Simulation summary

## BaSi2 (P-3m1), at the lattice parameters of CaSi2
PBEsol results
resistivity at 300 K: 21.1 μΩ cm